Calculated properties

Q: What does r2SCAN+D4 give for PtTeCl [C2/m]?
A: The unit cell volume (12 atoms) is 337.3 Å³ and the volume per atom is 28.11 Å³.

Q: What does PBE give for cubic SrRuO3 [Pm-3m]?
A: The unit cell volume (Z = 1) is 62.95 Å³.

Task: estimate the r²SCAN result for CuIr₃Y₂ [P6₃/mmc].
Answer: unit cell volume 209.5 Å³ and number of atoms in the cell 12

Task: estimate the rev-vdW-DF2 result for hexagonal Bi2Ge2Te5 [P-3m1].
Answer: unit cell volume 281.2 Å³ and number of atoms in the cell 9

Q: What does r²SCAN give for LiIrTe2 [R-3m]?
A: The unit cell volume (hexagonal axes, Z = 3) is 279.8 Å³.

Task: estimate the r2SCAN+rVV10 result for GaCrMoTe4 [P-1].
Answer: unit cell volume (Z = 4) 818.2 Å³

Q: What does r²SCAN give for Pt₄MnLa₂Ge₃ [P4̄m2]?
A: The unit cell volume (10 atoms) is 195.2 Å³.

Task: estimate the PBEsol result for PtSnS₂Te₂ [Imm2].
Answer: unit cell volume 612.9 Å³, number of atoms in the cell 24 and volume per atom 25.54 Å³

Task: estimate the r²SCAN result for Mo₅V₃ [Im3̄m].
Answer: unit cell volume 235.4 Å³, number of atoms in the cell 16 and volume per atom 14.71 Å³

Q: What does r2SCAN+D3(BJ) give for OsO₂Cl₂ [Fmmm]?
A: The unit cell volume is 380.0 Å³ and the number of atoms in the cell is 20.

Task: estimate the WC result for Cu [Fd3̄m].
Answer: unit cell volume (24 atoms) 288.5 Å³

Q: What does LDA give for NaRb₂NF₆ [Fm3̄m]?
A: The unit cell volume is 519.9 Å³, the number of atoms in the cell is 40 and the volume per atom is 13.00 Å³.

Task: estimate the PBE result for CdGeS₂ [I4/mcm].
Answer: unit cell volume 485.8 Å³ and number of atoms in the cell 16

Q: What does PBEsol give for SrCaTiPtO6 [I-4]?
A: The unit cell volume is 232.1 Å³, the number of formula units Z is 2 and the volume per atom is 11.60 Å³.

Q: What does r²SCAN give for Be₂GeCN₄ [I4̄]?
A: The unit cell volume (16 atoms) is 122.4 Å³.

Q: What does PET-OMat-S+D3(BJ) (machine-learned potential) give for Pt₄Rb₂Se₃S₃ [P1]?
A: The unit cell volume is 297.4 Å³, the number of formula units Z is 1 and the volume per atom is 24.79 Å³.

Q: What does N12 give for Al₂NP [R3m]?
A: The unit cell volume (hexagonal axes) is 171.9 Å³, the number of formula units Z is 3 and the volume per atom is 14.33 Å³.

Q: What does r²SCAN give for Sn₄Rh₃ [I4₁/a]?
A: The unit cell volume (Z = 4) is 551.6 Å³.

Q: What does r2SCAN+rVV10 give for MnFe2In3 [Cmmm]?
A: The unit cell volume is 202.0 Å³ and the number of atoms in the cell is 12.

Task: estimate the r2SCAN+rVV10 result for Bi₃Y₅S [P6₃/mcm].
Answer: unit cell volume (18 atoms) 472.3 Å³

Q: What does r²SCAN give for Sr4AgAuO4F2 [C2/m]?
A: The unit cell volume is 460.3 Å³, the number of formula units Z is 2 and the volume per atom is 19.18 Å³.

Q: What does r²SCAN give for KNaIn2Te4 [I422]?
A: The unit cell volume is 537.4 Å³ and the number of atoms in the cell is 16.

Task: estimate the PET-OMat-S (machine-learned potential) result for AlFeLa₂O₆ [R3̄].
Answer: unit cell volume (hexagonal axes) 346.1 Å³, number of formula units Z 3 and volume per atom 11.54 Å³

Q: What does r2SCAN+rVV10 give for DyK₃As₂S₈ [C2/c]?
A: The unit cell volume is 1491 Å³ and the number of atoms in the cell is 56.